DFT results

Ti2BiLiO6 in R3, rhombohedral was studied in r²SCAN shifted to the HSE06 gap + SOC, where its refractive index for 589 nm light polarised normal to the c axis equals 2.56 and its index of refraction along c at a wavelength of 589 nm equals 2.38.

BaMo2F8 in Immm was studied in r²SCAN+U shifted to the HSE06 gap, where its refractive index n along [100] at λ = 589 nm equals 1.66, its n (E ∥ b, λ = 589 nm) equals 1.62 and its index of refraction along c at a wavelength of 589 nm equals 1.69.

Within r²SCAN shifted to the HSE06 gap, CaSnP4O12 in C2/c is found to have a refractive index at 589 nm in a direction 59° from the a axis of 1.65, a n (E ∥ b, λ = 589 nm) of 1.66 and an index of refraction at 589 nm for light polarized 28° from the c-axis of 1.69.

TaOI2 in C2/m was studied in r²SCAN+rVV10 shifted to the HSE06 gap, where its refractive index along a* (λ = 589 nm) equals 2.67, its n (E ∥ b, λ = 589 nm) equals 2.69 and its index of refraction along c at a wavelength of 589 nm equals 3.25.

Mn2PbK3Cl9 in P-3m1, trigonal was studied in r²SCAN+U+rVV10 shifted to the HSE06 gap, where its refractive index for 589 nm light polarised normal to the c axis equals 1.80 and its index of refraction along c at a wavelength of 589 nm equals 1.84.

Within r²SCAN shifted to the HSE06 gap, LuFrO2 in P6_3/mmc, hexagonal is found to have a refractive index for 589 nm light polarised normal to the c axis of 2.06 and an index of refraction along c at a wavelength of 589 nm of 2.00.

CsCmS2 in R-3m, rhombohedral was studied in r²SCAN+rVV10 shifted to the HSE06 gap, where its refractive index for 589 nm light polarised normal to the c axis equals 2.40 and its index of refraction along c at a wavelength of 589 nm equals 2.27.

K3Na2AuP2 in P63/mmc was studied in r²SCAN+rVV10 shifted to the HSE06 gap, where its refractive index for 589 nm light polarised normal to the c axis equals 2.63 and its index of refraction along c at a wavelength of 589 nm equals 3.73.

Within r²SCAN+rVV10 shifted to the HSE06 gap, AuCuCl4 in C2/c, monoclinic is found to have an index of refraction at 589 nm for light polarized 29° from the c-axis of 1.12, a refractive index at 589 nm in a direction 28° from the a axis of 1.77 and a n (E ∥ b, λ = 589 nm) of 0.70.

Within r²SCAN shifted to the HSE06 gap, PbNaClF2 in Cmcm, orthorhombic is found to have a refractive index n along [100] at λ = 589 nm of 1.85, a n (E ∥ b, λ = 589 nm) of 1.79 and an index of refraction along c at a wavelength of 589 nm of 1.84.

Within r²SCAN+rVV10 shifted to the HSE06 gap, CuGa4AlTe8 in P-42m is found to have a refractive index for 589 nm light polarised normal to the c axis of 3.26 and an index of refraction along c at a wavelength of 589 nm of 3.79.

Within r²SCAN+rVV10 shifted to the HSE06 gap, Sn2HfF8 in C2/m, monoclinic is found to have an index of refraction at 589 nm for light polarized 31° from the c-axis of 1.68, a n (E ∥ b, λ = 589 nm) of 1.71 and a refractive index at 589 nm in a direction 15° from the a axis of 1.76.